Computed values

| Crystal | Symmetry | Theory | Result | measured |
|---|---|---|---|---|
| Pd3GaSn2 | Cmcm | DFT-r2SCAN | energy above hull 53 meV/atom; cohesive energy 4.11 eV/atom; states at Fermi level 0.34 per eV per atom; unenhanced Sommerfeld coefficient 4.86 mJ/(mol K²); density 9.23 g/cm³; formation energy with spin-orbit coupling -0.496 eV/atom | - |
| Sr2Sc2Bi2P | I4/mmm | r²SCAN+rVV10 | energy above hull 33 meV/atom; cohesive energy 4.17 eV/atom; states at Fermi level 0.70 per eV per atom; unenhanced Sommerfeld coefficient 11.55 mJ/(mol K²); density 5.67 g/cm³; formation energy with spin-orbit coupling -1.158 eV/atom | - |
| V7S8 | C2 | DFT-r2SCAN | energy above hull 23 meV/atom; cohesive energy 5.04 eV/atom; states at Fermi level 0.78 per eV per atom; unenhanced Sommerfeld coefficient 27.6 mJ/(mol K²); density 4.21 g/cm³ | V7S8 (eliopoulosite, P3221): density = 4.545 g/cm³ (single crystal, from X-ray cell and empirical formula with minor Ni, Fe, Co, Mo, X-ray density) |
| Sc2Ni6Ga | C2/m, #12 | DFT-r2SCAN | energy above hull 50 meV/atom; cohesive energy 4.72 eV/atom; states at Fermi level 0.62 per eV per atom; unenhanced Sommerfeld coefficient 13.05 mJ/(mol K²); density 7.14 g/cm³ | - |
| Sc6Co5Ga | Immm | DFT-r2SCAN | energy above hull 13 meV/atom; cohesive energy 4.58 eV/atom; states at Fermi level 0.45 per eV per atom; unenhanced Sommerfeld coefficient 12.7 mJ/(mol K²); density 5.38 g/cm³ | - |
| DyCo2In | Pmma, #51 | DFT-r2SCAN | energy above hull 9 meV/atom; states at Fermi level 0.55 per eV per atom; unenhanced Sommerfeld coefficient 5.20 mJ/(mol K²); density 9.12 g/cm³; net moment without 4f moments 0.00 μB per formula unit | - |
| Ir2CrAl | P4/mmm, #123 | DFT-r2SCAN | energy above hull 18 meV/atom; cohesive energy 5.96 eV/atom; states at Fermi level 0.32 per eV per atom; unenhanced Sommerfeld coefficient 2.96 mJ/(mol K²); density 14.19 g/cm³; formation energy with spin-orbit coupling -0.608 eV/atom | - |
| CuReCl6 | C2/m, #12 | r²SCAN+rVV10 | energy above hull 32 meV/atom; cohesive energy 3.33 eV/atom; states at Fermi level 0.22 per eV per atom; unenhanced Sommerfeld coefficient 4.16 mJ/(mol K²); density 4.02 g/cm³; formation energy with spin-orbit coupling -0.823 eV/atom | - |
| TaCuAl2 | P4/mmm | DFT-r2SCAN | energy above hull 90 meV/atom; cohesive energy 5.05 eV/atom; states at Fermi level 0.24 per eV per atom; unenhanced Sommerfeld coefficient 2.28 mJ/(mol K²); density 8.44 g/cm³; formation energy with spin-orbit coupling -0.283 eV/atom | - |
| CaIrP | P213 | DFT-r2SCAN | energy above hull 0.0 meV/atom; cohesive energy 5.33 eV/atom; states at Fermi level 0.19 per eV per atom; unenhanced Sommerfeld coefficient 1.35 mJ/(mol K²); density 7.40 g/cm³; formation energy with spin-orbit coupling -1.114 eV/atom | - |
| CaRhAsO6 | P-31c, #163 | DFT-r2SCAN | energy above hull 92 meV/atom; cohesive energy 4.67 eV/atom; states at Fermi level 0.16 per eV per atom; unenhanced Sommerfeld coefficient 3.33 mJ/(mol K²); density 4.78 g/cm³ | - |
| BaCo2Sn2 | C2/c, #15 | DFT-r2SCAN | energy above hull 280 meV/atom; cohesive energy 3.74 eV/atom; states at Fermi level 0.45 per eV per atom; unenhanced Sommerfeld coefficient 5.35 mJ/(mol K²); density 6.70 g/cm³; formation energy with spin-orbit coupling -0.139 eV/atom | - |